First-principles data

| crystal | space group | case | functional | remark | result |
|---|---|---|---|---|---|
| Cu$_5$Pd$_6$Se | Immm | - | r²SCAN | - | formation energy per atom -0.13 eV/atom |
| Pd$_8$Ta$_4$C | Cmmm | - | r²SCAN | - | atomic volume 15.0 Å³ per atom |
| AlLiC | R$\bar{3}$m | (0001) slab | r²SCAN | - | surface formation energy 0.49 J/m2 |
| AuTlI$_2$Cl$_2$ | C2/c | - | r2SCAN+rVV10 | - | thallium 6s occupation number per atom 2.0; band center ε_6s − E$_{VBM}$ of occupied Tl states -3.55 eV; thallium 6p occupation number per atom 0.8; gold 5d occupation number per atom 9.2; band center ε_5d − E$_{VBM}$ of occupied Au states -4.18 eV; iodine 5p occupation number per atom 5.1 |
| MoWSSe$_3$ | Pmm2 | point defect P$_{\mathrm{S}}$, 1/8 substitution | HSE06+D3(BJ) | doubtful: the k-mesh, or the interpolation on it, may be too coarse | calculated largest energy gap near the Fermi level 0.885 eV; M$_{tot}$ per cell 1 μ_B; highest spin moment of any atom 0.128 μ_B |
| GaLa$_2$N$_3$ | C2/c | point defect Ga$_{\mathrm{N}}$, crystallographic site 4e, x/a = 0, y/b = 0.99, z/c = 0.25 | r2SCAN with HSE06 band edges | further charges may be stable | zero-phonon line for hole capture in charge state +1 1.43 eV; d$_{FC}$ (hole capture, initial charge state +1) 0.54 eV; avg. phonon energy (h⁺ capture at q = +1) 35 meV; lower limit on the Huang–Rhys factor for hole capture by a center of charge +1 15.4; classical barrier for nonradiative hole capture in charge state +1 0.37 eV; luminescence band maximum for radiative capture of a hole by the defect with charge +1 0.90 eV |
| AgCu$_3$Cl$_4$ | I$\bar{4}$2m | - | DFT-LDA | - | lowest zone-center optical phonon frequency (negative if imaginary) 15.71 cm^-1 |
| C$_7$F$_5$N | Pc | - | HSE06+D3 | - | calculated energy band gap 4.86 eV |
| Ga$_2$Bi$_5$O$_5$F$_6$ | P4/mmm | - | r²SCAN | - | mass density 8.27 g/cc; E$_{compound}$ − E$_{competing}$ phases 164 meV atom⁻¹; cohesive energy (E$_{coh}$) 3.85 eV/atom; N(E$_F$) 0.04 per eV per atom |
| AlPd$_4$Y$_2$Si$_3$ | P$\bar{4}$m2 | - | r²SCAN | - | unscreened intraband plasma energy 4.88 eV; minimum unscreened plasma energy over polarizations 3.83 eV; lowest plasmon frequency 16.62 eV; −ε′/ε″ (633 nm) 0.43; solar absorptivity of the opaque material 38 %; luminous transmittance of a 10 nm thick film 41 % |
| Pd$_3$Ge | Pnma | - | r²SCAN | - | ε$_2$ at 3 eV excluding the intraband (Drude) term 12; ε$_2$ at 5 eV excluding the intraband (Drude) term 6.9 |
| Ti3Ni4P4 | Immm | - | r²SCAN | - | mass density 6.15 g/cc; E$_{compound}$ − E$_{competing}$ phases 47 meV atom⁻¹; cohesive energy (E$_{coh}$) 5.17 eV/atom; N(E$_F$) 0.57 per eV per atom |
| η-Sn$_4$Au | Ccce | dilute limit of Co doping | r²SCAN | it replaces Au; with a chemical potential of -0.29 eV for the replaced atom | E$_{sol}$ relative to the pure solute element 0.00 eV |
| Bi$_2$Ba$_2$O$_5$ | Ima2 | - | DD-r2SCANH | - | calculated energy band gap 2.98 eV |
| CuIr$_2$Ca$_2$ | Immm | - | r²SCAN | - | ε$_2$ at 0.5 eV excluding the intraband (Drude) term 34; ε$_2$ at 0.75 eV excluding the intraband (Drude) term 27; ε$_2$ at 1 eV excluding the intraband (Drude) term 20; ε$_2$ at 1.25 eV excluding the intraband (Drude) term 24; ε$_2$ at 1.5 eV excluding the intraband (Drude) term 18; ε$_2$ at 2 eV excluding the intraband (Drude) term 9.1 |
| rutile GeO2 | P42/mnm | Al on Ge's site | DD-RSH-CAM | further charges may be stable | free-to-bound emission linewidth at 300 K (electron capture in charge state 0) 0.81 eV |